Simulation summary

We ran r²SCAN+U on Sr<sub>2</sub>ZnCoO<sub>4</sub> in P6<sub>3</sub>/mmc and found that its magnetic moment per formula unit is 0.00 μB. We ran r²SCAN+rVV10 on Hg<sub>4</sub>Se<sub>3</sub>S in I-42m and found that its magnetic moment per formula unit is 0.00 μB. We ran DFT (r2SCAN) on Sr2Au6Ge3 in P-62m and found that its magnetic moment per formula unit is 0.00 μB. When Ba<sub>3</sub>CoO<sub>6</sub> in C2/m is calculated with HSE12s (remark: another spin order may be lower), the magnetic moment per formula unit is 3.0 μB. We ran DFT (r2SCAN) on Ba<sub>2</sub>TaO<sub>4</sub> in I4/mmm and found that its magnetic moment per formula unit is 0.00 μB. We ran DFT-PBEsol on Heusler MnCu<sub>2</sub>Sb (remark: another spin order may be lower) and found that its magnetic moment per formula unit is 3.81 μB. When Ga2GeO5 in Cmcm is calculated with DFT (r2SCAN), the magnetic moment per formula unit is 0.00 μB. We ran DFT (r2SCAN) on Bi2O2Te in I4/mmm and found that its magnetic moment per formula unit is 0.00 μB. We ran DFT (r2SCAN) on LaFe<sub>2</sub>Ge<sub>2</sub> in I4/mmm and found that its magnetic moment per formula unit is 5.43 μB. When Ca7Cr4O16(PO4)2 in P1 is calculated with r²SCAN+U, the magnetic moment per formula unit is 0.00 μB. When Sr<sub>5</sub>O<sub>4</sub> in I4/mmm is calculated with DFT (r2SCAN), the magnetic moment per formula unit is 0.00 μB. We ran DFT-PBEsol on SrCr<sub>2</sub>As<sub>2</sub> in I4/mmm and found that its magnetic moment per formula unit is 0.00 μB. We ran DFT (r2SCAN) on NaCd<sub>3</sub>O<sub>4</sub> in Cmmm and found that its magnetic moment per formula unit is 1.00 μB. We ran DFT-PBE on L10-ordered MnGa (remark: other calculations of this phase find no net moment) and found that its magnetic moment per formula unit is 2.47 μB. When Cu<sub>6</sub>ZnGa in Fm-3m is calculated with DFT (r2SCAN), the magnetic moment per formula unit is 0.00 μB. We ran DFT (r2SCAN) on CrNb<sub>15</sub>O<sub>13</sub> in P4/mmm (remark: the magnetic order is undecided) and found that its magnetic moment per formula unit is 0.95 μB.